First-principles data

Compound  Space group  Case  Theory  n-type Seebeck coefficient S (CRTA, n = 10²¹ cm⁻³, T = 600 K) [μV/K]  Conductivity mass for n-type doping of 10²¹ cm⁻³ at 600 K [m0]  Fermi surface complexity factor at an electron concentration of 10²¹ cm⁻³ and 600 K  Peak thermoelectric power factor (PF) for electrons at 600 K with a constant relaxation time of 10 fs [μW/(cm K²)]  Best-axis power factor S²σ at optimal electron doping at 600 K for a relaxation time of 10 fs [μW/(cm K²)]  Ratio of the maximum n-type power factor along the best axis to the worst-axis power factor at the same carrier concentration and 600 K
Sr₃NbON₃  R3m  temperature: 600, bands: hse06, doping: 21  Boltzmann transport at a constant relaxation time (r²SCAN's bands fitted to HSE06's, with spin-orbit coupling)  -194  2.37  2.7  44.6  60.3  4.4
Ag₃NbS₄  P4̄3m  temperature: 600, bands: hse06, doping: 21  Boltzmann transport at a constant relaxation time (r²SCAN's bands fitted to HSE06's, with spin-orbit coupling)  -129  2.26  1.1  23.3  23.3  1.0